First-principles data

1. HoAuSn in No. 216, evaluated at temperature T = 600 K: DFT-r2SCAN third- to second-order force ratio F3/F2 in percent at classical thermal displacements 23, percent of heat-carrying phonon scattering due to four-phonon processes 12, Wigner coherence term as a percentage of total κL 2
2. inverse perovskite Ca3SnO, evaluated at temperature T = 300 K: DFT-r2SCAN third- to second-order force ratio F3/F2 in percent at classical thermal displacements 13, percent of heat-carrying phonon scattering due to four-phonon processes 10, Wigner coherence term as a percentage of total κL 4
3. L10 MnPd, evaluated at temperature T = 600 K: DFT-r2SCAN third- to second-order force ratio F3/F2 in percent at classical thermal displacements 22, percent of heat-carrying phonon scattering due to four-phonon processes 20, Wigner coherence term as a percentage of total κL 1
4. CsYCdSe3 in No. 63, evaluated at temperature T = 600 K: r2SCAN+rVV10 third- to second-order force ratio F3/F2 in percent at classical thermal displacements 30, percent of heat-carrying phonon scattering due to four-phonon processes 24, Wigner coherence term as a percentage of total κL 18